Formula & Space group & Functional & Volume of the unit cell (Z = 4) [Å³] \\
\hline
Pd$_2$MnSn & Fm$\bar{3}$m & r2SCAN & 261.0 \\